Computed values

Q: What does r²SCAN+rVV10 with HSE06 band edges give for a germanium vacancy in Hg2GeO4 (No. 70) (remark: further charges may be stable)?
A: The lattice relaxation energy for hole capture by the 0 charge state is 0.51 eV, the average vibrational quantum for hole capture by a center of charge 0 is 43 meV and the emission FWHM at 300 K for hole capture in charge state 0 is 0.42 eV.